DFT results

crystal & space group & functional & result \\
\hline
In$_{5}$Pt$_{2}$Mg$_{4}$ & P2/m, #10 & DFT (r2SCAN) & average atomic basin volume of magnesium from Bader analysis 6.4 Å³; average atomic basin volume of platinum from Bader analysis 29.6 Å³; average atomic basin volume of indium from Bader analysis 29.2 Å³ \\
CaCd2 & Imma & DFT (r2SCAN) & average atomic basin volume of calcium from Bader analysis 16.0 Å³; average atomic basin volume of cadmium from Bader analysis 31.2 Å³ \\
Ga$_{7}$NiLa$_{2}$ & I4$_{1}$md, #109 & DFT (r2SCAN) & average atomic basin volume of lanthanum from Bader analysis 22.6 Å³; average atomic basin volume of nickel from Bader analysis 16.4 Å³; average atomic basin volume of gallium from Bader analysis 19.0 Å³ \\
NbTaZr & I4mm, #107 & DFT (r2SCAN) & average atomic basin volume of zirconium from Bader analysis 17.1 Å³; average atomic basin volume of tantalum from Bader analysis 22.0 Å³; average atomic basin volume of niobium from Bader analysis 20.1 Å³ \\
C12H38CuO14S8 & P-1 & r²SCAN+rVV10 & average atomic basin volume of copper from Bader analysis 9.2 Å³; average atomic basin volume of hydrogen from Bader analysis 5.7 Å³; average atomic basin volume of carbon from Bader analysis 10.8 Å³; average atomic basin volume of oxygen from Bader analysis 16.7 Å³; average atomic basin volume of sulfur from Bader analysis 12.8 Å³ \\
Mo$_{6}$V$_{5}$Hf & Immm, #71 & DFT (r2SCAN) & average atomic basin volume of hafnium from Bader analysis 13.6 Å³; average atomic basin volume of vanadium from Bader analysis 11.0 Å³; average atomic basin volume of molybdenum from Bader analysis 18.3 Å³ \\
Y$_{3}$BC$_{3}$ & P4/mmm, #123 & DFT (r2SCAN) & average atomic basin volume of yttrium from Bader analysis 14.4 Å³; average atomic basin volume of boron from Bader analysis 5.5 Å³; average atomic basin volume of carbon from Bader analysis 19.4 Å³ \\
Ni$_{3}$La$_{2}$Si$_{6}$ & Cmmm, #65 & DFT (r2SCAN) & average atomic basin volume of lanthanum from Bader analysis 20.2 Å³; average atomic basin volume of nickel from Bader analysis 14.1 Å³; average atomic basin volume of silicon from Bader analysis 16.5 Å³ \\
Rh$_{2}$CeB$_{2}$C & I4/mmm, #139 & DFT (r2SCAN) & average atomic basin volume of cerium from Bader analysis 17.9 Å³; average atomic basin volume of rhodium from Bader analysis 16.0 Å³; average atomic basin volume of boron from Bader analysis 5.5 Å³; average atomic basin volume of carbon from Bader analysis 14.2 Å³ \\
CsCu2I4Tl & I222, orthorhombic & r²SCAN+rVV10 & average atomic basin volume of cesium from Bader analysis 36.5 Å³; average atomic basin volume of thallium from Bader analysis 34.4 Å³; average atomic basin volume of copper from Bader analysis 19.9 Å³; average atomic basin volume of iodine from Bader analysis 48.0 Å³ \\
Y$_{6}$C$_{2}$ON$_{2}$ & C2/m, #12 & DFT (r2SCAN) & average atomic basin volume of yttrium from Bader analysis 15.2 Å³; average atomic basin volume of carbon from Bader analysis 19.7 Å³; average atomic basin volume of oxygen from Bader analysis 14.8 Å³; average atomic basin volume of nitrogen from Bader analysis 17.2 Å³ \\
NpK$_{3}$Se$_{4}$ & P2/c, #13 & r²SCAN+rVV10 & average atomic basin volume of potassium from Bader analysis 22.1 Å³; average atomic basin volume of neptunium from Bader analysis 20.0 Å³; average atomic basin volume of selenium from Bader analysis 41.2 Å³ \\
Pd$_{3}$NiTe$_{8}$ & C2/m, #12 & r²SCAN+rVV10 & average atomic basin volume of nickel from Bader analysis 12.8 Å³; average atomic basin volume of palladium from Bader analysis 18.3 Å³; average atomic basin volume of tellurium from Bader analysis 27.6 Å³ \\
ScAgAl & P-6m2 & DFT (r2SCAN) & average atomic basin volume of scandium from Bader analysis 12.1 Å³; average atomic basin volume of silver from Bader analysis 27.2 Å³; average atomic basin volume of aluminum from Bader analysis 17.0 Å³ \\
NiCaF$_{4}$ & C2/c, #15 & r²SCAN+U & average atomic basin volume of calcium from Bader analysis 11.3 Å³; average atomic basin volume of nickel from Bader analysis 9.2 Å³; average atomic basin volume of fluorine from Bader analysis 13.5 Å³ \\
EuSbO$_{4}$ & P2$_{1}$/c, #14 & DFT (r2SCAN) & average atomic basin volume of europium from Bader analysis 14.9 Å³; average atomic basin volume of antimony from Bader analysis 9.1 Å³; average atomic basin volume of oxygen from Bader analysis 13.3 Å³ \\